First-principles data

| formula | symmetry | method | result |
|---|---|---|---|
| Al6As4GaSb3 | No. 160 | DFT-PBEsol | cell volume (hexagonal axes, 42 atoms) 1074 Å³ |
| InPb | No. 12 | DFT-PBEsol | cell volume 112.3 Å³; number of atoms in the cell 4; volume per atom 28.07 Å³ |
| Lu7Nb8CrC16 | P-1 | DFT-PBEsol | cell volume (Z = 1) 381.1 Å³ |
| ScIr2CuB2 | Cmmm | DFT-PBEsol | cell volume (12 atoms) 146.3 Å³ |
| B4CrSc | No. 55 | DFT-r2SCAN | cell volume (24 atoms) 215.5 Å³ |
| LaWN3 | R3c | r2SCAN+rVV10 | cell volume (hexagonal axes, Z = 6) 385.5 Å³ |
| CoCuTiZn | No. 216 | DFT-r2SCAN | cell volume 205.9 Å³; number of atoms in the cell 16 |
| Cs2FeO4Sc | No. 5 | r2SCAN+U | cell volume 626.9 Å³; number of formula units Z 4 |
| CuInPd2 | No. 123 | DFT-PBEsol | cell volume (Z = 1) 59.80 Å³; volume per atom 14.95 Å³ |
| Ca4Ti3O10 | Pbca | DFT-r2SCAN | cell volume 794.2 Å³; number of formula units Z 4 |
| InAl2NAs2 | P3m1 | PET-OMat-S (machine-learned potential) | cell volume 124.5 Å³; number of atoms in the cell 6; volume per atom 20.74 Å³ |
| GeLuTi | No. 129 | HISS | cell volume 119.2 Å³; number of formula units Z 2 |
| PaNbO5 | Pnma | DFT-r2SCAN | cell volume (Z = 4) 397.3 Å³ |
| C2KO6Sc | No. 148 | DFT-r2SCAN | cell volume (hexagonal axes) 383.7 Å³; number of formula units Z 3; volume per atom 12.79 Å³ |
| half-Heusler MgCuSb | F-43m | DFT-PBE | cell volume (Z = 4) 244.2 Å³ |
| B2 PtSc | - | DFT-HSE06 | cell volume 35.30 Å³; number of formula units Z 1; volume per atom 17.65 Å³ |